r2SCAN run on Sc4Hf3Zr [C2/m] finished: average Sc Bader charge = 1.04 e, average Hf Bader charge = -1.15 e, average Zr Bader charge = -0.55 e
r2SCAN run on ScMgHf2N [P4/mmm] finished: electric field gradient (EFG) V_zz at nitrogen nuclei = 0.87 ×10²¹ V/m², EFG asymmetry (N) = 0.00, magnitude of the N quadrupole coupling constant = 0.431 MHz, highest N NQR frequency = 0.323 MHz
r²SCAN+rVV10 with HSE06 band edges run on TlAgTe [Pnma], Te_{Tl} defect, in the growth environment that most promotes this defect finished: E_f(q = +1, E_F = E_VBM) = 0.78 eV, E_f(q = -1, E_F = E_VBM) = 1.22 eV
r²SCAN+rVV10 run on MgSb [Pbca] finished: electric field gradient (EFG) V_zz at magnesium nuclei = -1.18 ×10²¹ V/m², EFG asymmetry (Mg) = 0.89, magnitude of the Mg quadrupole coupling constant = 5.69 MHz, highest Mg NQR frequency = 1.53 MHz, electric field gradient (EFG) V_zz at antimony nuclei = 35.2 ×10²¹ V/m², EFG asymmetry (Sb) = 0.11
r²SCAN+rVV10 run on YZn(111)/TlBiTe2(0001) stack (remark: this method failed a lab check: work of separation) finished: work of separation (WoS) = 1.75 J/m²
r2SCAN run on La2VAgN [P4/mmm] finished: ε_2^inter(0.5 eV) = 26, ε_2^inter(0.75 eV) = 25, ε_2^inter(1 eV) = 23, ε_2^inter(1.25 eV) = 21, ε_2^inter(1.5 eV) = 19, ε_2^inter(2 eV) = 17
PBEsol run on Ca2Pt2In [C2/c] finished: V/N = 22 Å^3/atom
HSE06 run on NaAgAl2O4 [P21] finished: computed lowest direct bandgap = 3.51 eV
r2SCAN run on CuAl3As2Se2 [P-4m2] finished: maximum phonon wavenumber = 405 1/cm, highest zone-centre LO frequency = 405 1/cm, arithmetic mean of the phonon frequencies = 213 1/cm, Debye temp. (from avg. phonon frequency) = 408 K, largest phonon band gap = 97 1/cm, phonon zero-point energy E_ZP = 39.6 meV atom⁻¹
r²SCAN+rVV10 run on HoTl(111)/Zn(0001) stack finished: work of separation (WoS) = 1.78 J/m², shortest interatomic distance across the interface = 2.75 Å, work function of HoTl minus that of Zn = -1.26 eV
r2SCAN run on ScHf2Al9 [P4/mmm] finished: ε′(633 nm) = 2.4, imaginary dielectric function ε_2(633 nm) = 15
r2SCAN run on Ag4AlSn [P4/mmm] finished: ε_2^inter(0.5 eV) = 101, ε_2^inter(0.75 eV) = 58, ε_2^inter(1 eV) = 46, ε_2^inter(1.25 eV) = 46, ε_2^inter(1.5 eV) = 37, ε_2^inter(2 eV) = 22
r2SCAN run on YCuAg [P21/c] finished: Fermi-level DOS projected onto Y 4d orbitals (per eV per Y atom) = 1.15, Fermi-level DOS projected onto Cu 3d orbitals (per eV per Cu atom) = 0.10, Fermi-level DOS projected onto Ag 4d orbitals (per eV per Ag atom) = 0.043
HSE06 run on Sc2PdCu [P4/mmm] (remark: without LO-TO splitting) finished: maximum zone-center phonon frequency (no LO-TO splitting) = 252 1/cm
r²SCAN+U run on NaBiCo2F8 [Cmmm] finished: m*_DOS (electrons) = 18 mₑ, N_c at 300 K = 1.9e+21 cm^-3, energy distance to the next-lowest conduction band with the same spin orientation = 0.09 eV, m*_DOS,h = 32 mₑ, effective density of states in the valence band at 300 K = 4.5e+21 cm^-3, energy offset ΔE to the next same-spin valence band = 0.11 eV
r²SCAN+rVV10 run on Cs2Ho2HfTe6 [C2/m] finished: conduction-band effective mass = 0.57 mₑ
r²SCAN+rVV10 run on CoBr2 [P-3m1], sheet, 2 layers finished: mean nearest-neighbour distance = 2.579 Å, vertical distance between the top and bottom atoms = 8.967 Å, mean interlayer distance = 6.109 Å
PBEsol run on Mg2Cd3S5 [R3m], (0001) plane strained biaxially by +0.75% finished: frequency of the lowest Γ-point optical mode (negative values denote imaginary frequencies) = 30.72 1/cm, ε_∞ (isotropic average) = 5.336, long-wavelength index of refraction (isotropic average) = 2.310, birefringence (n_e − n_o) = -0.036
BEEF-vdW run on D019 LaAl3 finished: V/N = 22 Å^3/atom
r2SCAN run on RbZn4(BO3)3 [P2/c] finished: energy offset between the first and second valence bands = 0.00 eV
r²SCAN + SOC run on Ag2GaAlS4 [I-4], electrons as charge carriers finished: thermoelectric power (TEP) at 600 K with doping of 1e+18 per cubic centimetre = -391 μV/K, thermoelectric power (TEP) at 600 K with doping of 1e+19 per cubic centimetre = -202 μV/K, thermoelectric power (TEP) at 600 K with doping of 1e+20 per cubic centimetre = -66 μV/K
r2SCAN run on GeSiTe3 [P-31m] finished: V/N = 30 Å^3/atom
r2SCAN run on Ca3NiIn3Si2 [P-62m] finished: average Ca Bader charge = 1.35 e, average Ni Bader charge = -0.83 e, average In Bader charge = -0.14 e, average Si Bader charge = -1.39 e
r²SCAN+rVV10 run on PtAlTe4 [C2/m] finished: L* = 79, a* value = -5, b* = 10, C*_ab = 11